Compound & Space group & Theory & Result \\
\hline
rhombohedral HgGeF₆ & R3̄, No. 148 & AM05 & unit-cell volume (hexagonal axes) 310.4 Å³; number of atoms in the cell 24; volume per atom 12.93 Å³ \\
triclinic TlIn₃Al₄Se₈ & P1̄, No. 2 & r2SCAN+rVV10 & unit-cell volume 407.8 Å³; number of formula units Z 1; volume per atom 25.49 Å³ \\